First-principles data

monoclinic Ca2GdMoO6 (P21/c), Gd-155 Moessbauer spectrometry by DFT-r2SCAN → isomer shift against a source in SmPd3 (Gd) 0.44 mm/s, quadrupole coupling (Gd) 4.15 mm/s, field gradient Vzz (Gd) 9.43 ×10²¹ V/m², field gradient's asymmetry (Gd) 0.98
monoclinic RbNa2MnH6 (P21/c) by r2SCAN shifted to the HSE06 gap → theoretical onset above band gap 0.15 eV, onset of direct absorption at 10 per μm 5.60 eV, direct absorption at 589 nm 0.00 per μm, efficiency of an ideal solar cell 0.5 μm thick by direct absorption 6.3 %
tetragonal SrCo2Zn9 (I41/amd) by DFT-r2SCAN → largest spin moment within a sphere 1.52 μB, mean spin splitting in the top 1 eV of filled states 0.060 eV, mean spin splitting in the bottom 1 eV of empty states 0.085 eV, best other order less best altermagnet 12 meV per magnetic atom
monoclinic Rb2KTlI4 (P2/m), uniaxially strained by -1.2% along [100] by DFT-r2SCAN → longest distance from Tl to its first shell of neighbours 3.563 Å, mean transverse strain 0.438 %